| Crystal | Symmetry | Case | Theory | Remark | Result |
|---|---|---|---|---|---|
| Sr<sub>4</sub>GeAs<sub>4</sub> | P4<sub>2</sub>/nmc | - | r2SCAN+rVV10 | - | shear modulus 28.4 GPa; Young's modulus 70.8 GPa; Poisson ratio 0.25; density 4.59 g/cm³; hydrostatic bulk modulus 46.8 GPa; universal anisotropy index 0.22 |
| Fe6Ni5Cu | Cmmm | - | DFT-r2SCAN | - | energy of formation -0.07 eV/atom |
| SrLaIn | P3m1 | - | DFT-r2SCAN | - | electrons per atom (filled shells, La 5d) 2.2; band centre from the Fermi level (filled shells, La 5d) -1.22 eV; electrons per atom (filled shells, La 4f) 0.1; band centre from the Fermi level (filled shells, La 4f) -0.59 eV; electrons per atom (filled shells, In 5s) 1.4; band centre from the Fermi level (filled shells, In 5s) -5.02 eV |
| Hf<sub>2</sub>AlN MAX phase | - | neutral H in an interstitial position, 32-atom cell | DFT-r2SCAN | - | largest shift of a host atom 0.110 Å |
| C<sub>6</sub>H<sub>14</sub>O<sub>2</sub>S<sub>2</sub> | P-1 | - | r2SCAN+rVV10 | - | field gradient Vzz (O) 16.1 ×10²¹ V/m²; field gradient's asymmetry (O) 0.30; quadrupole coupling size (O) 9.98 MHz; highest NQR line (O) 2.94 MHz; field gradient Vzz (S) -18.5 ×10²¹ V/m²; field gradient's asymmetry (S) 0.35 |
| WPd2 | Immm | - | SevenNet-0 (machine-learned potential) | - | lowest optical phonon at the zone centre (negative if imaginary) 80.12 cm⁻¹ |
| Ag(111)/SrN<sub>2</sub>O<sub>6</sub>(111) stack | - | - | r2SCAN+rVV10 with HSE06 band edges | this method failed a lab check: a barrier's change between two metals on one substrate | electron barrier 0.686 eV; hole barrier 5.10 eV |
| Yb2PdAuSb2 | P-4m2 | - | DFT-r2SCAN | doubtful: the average over energy may be far from the value at the Fermi level itself, and can even change the other way | density of states within about 0.2 eV of the Fermi level 6.614 states/eV per atom |
| ZrTi<sub>2</sub>Nb<sub>2</sub> | P2/c | - | DFT-r2SCAN | - | states at the Fermi level per eV per atom of its element (Zr 4d) 0.99; states at the Fermi level per eV per atom of its element (Ti 3d) 1.43; states at the Fermi level per eV per atom of its element (Nb 4d) 0.90 |
| LaAsS<sub>3</sub> | Pna2<sub>1</sub> | - | DFT-r2SCAN | signs depend on the cell's orientation | piezoelectric stress coefficient (e15) -0.30 C/m²; piezoelectric stress coefficient (e24) -0.42 C/m²; piezoelectric stress coefficient (e31) 0.19 C/m²; piezoelectric stress coefficient (e32) -0.20 C/m²; piezoelectric stress coefficient (e33) -0.22 C/m² |
| NaIrS<sub>2</sub> | R-3m | - | DFT-HSE06 | - | volume 17.7 Å³/atom |
| SrCaCu | Immm | - | DFT-r2SCAN | - | mean Bader basin volume (Sr) 29.0 Å³; mean Bader basin volume (Ca) 31.1 Å³; mean Bader basin volume (Cu) 42.8 Å³ |